Calculated properties

* monoclinic CeTi₂O₆ (space group C2/c), conduction electrons: r2SCAN with spin–orbit coupling (remark: The undoped crystal's own electrons and holes change the coefficient by 10 μV/K or more up to 10¹⁹ per cm³ at 900 K, and the second set's often at heavier doping and lower temperature too. Those values hang on the gap, and on giving electrons and holes the same relaxation time. r2SCAN usually makes a gap too narrow. HSE06 gives these bands a gap of 3.08 eV; The electrons are so heavy that they may hop rather than move in bands, which the calculation assumes) Seebeck coefficient at 300 K (doping 1e+18 per cm³) -849 μV/K, Seebeck coefficient at 300 K (doping 1e+19 per cm³) -651 μV/K, Seebeck coefficient at 300 K (doping 1e+20 per cm³) -452 μV/K, Seebeck coefficient at 300 K (doping 1e+21 per cm³) -252 μV/K
* tetragonal BaC2 (space group I4/mmm), holes: HSE06 with spin–orbit coupling Seebeck coefficient at 300 K (doping 1e+18 per cm³) 823 μV/K, Seebeck coefficient at 300 K (doping 1e+19 per cm³) 625 μV/K, Seebeck coefficient at 300 K (doping 1e+20 per cm³) 426 μV/K, Seebeck coefficient at 300 K (doping 1e+21 per cm³) 224 μV/K
* orthorhombic BaGa₂B₂O₇ (space group Cmcm), conduction electrons: HSE06 with spin–orbit coupling Seebeck coefficient at 300 K (doping 1e+18 per cm³) -387 μV/K, Seebeck coefficient at 300 K (doping 1e+19 per cm³) -198 μV/K, Seebeck coefficient at 300 K (doping 1e+20 per cm³) -60 μV/K
* γ-SeO₂ (space group Pmc2₁), conduction electrons: HSE06 with spin–orbit coupling Seebeck coefficient at 300 K (doping 1e+18 per cm³) -574 μV/K, Seebeck coefficient at 300 K (doping 1e+19 per cm³) -376 μV/K, Seebeck coefficient at 300 K (doping 1e+20 per cm³) -181 μV/K, Seebeck coefficient at 300 K (doping 1e+21 per cm³) -46 μV/K
* α-P₃N₅ (space group C2/c), p-type transport: HSE06 with spin–orbit coupling Seebeck coefficient at 300 K (doping 1e+18 per cm³) 495 μV/K, Seebeck coefficient at 300 K (doping 1e+19 per cm³) 300 μV/K, Seebeck coefficient at 300 K (doping 1e+20 per cm³) 126 μV/K
* orthorhombic ordered CaTe₀.₈Se₀.₂ (space group Immm), conduction electrons: r2SCAN with spin–orbit coupling Seebeck coefficient at 300 K (doping 1e+18 per cm³) -489 μV/K, Seebeck coefficient at 300 K (doping 1e+19 per cm³) -293 μV/K, Seebeck coefficient at 300 K (doping 1e+20 per cm³) -117 μV/K, Seebeck coefficient at 300 K (doping 1e+21 per cm³) -32 μV/K
* orthorhombic BaGa₂O₄ (space group Cmc2₁), p-type transport: HSE06 with spin–orbit coupling (remark: The holes are so heavy that they may hop rather than move in bands, which the calculation assumes) Seebeck coefficient at 300 K (doping 1e+18 per cm³) 788 μV/K, Seebeck coefficient at 300 K (doping 1e+19 per cm³) 590 μV/K, Seebeck coefficient at 300 K (doping 1e+20 per cm³) 392 μV/K, Seebeck coefficient at 300 K (doping 1e+21 per cm³) 196 μV/K
* orthorhombic InSbSe₃ (space group Cmc2₁), p-type transport: r2SCAN with spin–orbit coupling (remark: The undoped crystal's own electrons and holes change the coefficient by 10 μV/K or more up to 10¹⁸ per cm³ at 600 K and up to 10¹⁹ at 900 K, and the second set's often at heavier doping and lower temperature too. Those values, of which some even have their sign reversed, hang on the gap, and on giving electrons and holes the same relaxation time. r2SCAN usually makes a gap too narrow. HSE06 gives these bands a gap of 0.58 eV) Seebeck coefficient at 300 K (doping 1e+18 per cm³) 434 μV/K, Seebeck coefficient at 300 K (doping 1e+19 per cm³) 248 μV/K, Seebeck coefficient at 300 K (doping 1e+20 per cm³) 121 μV/K, Seebeck coefficient at 300 K (doping 1e+21 per cm³) 46 μV/K